Calculations on intermetallic Co7Ir (space group Fm-3m) with DFT (r2SCAN) yield a cell volume of 368.3 Å³ and a number of atoms in the cell of 32.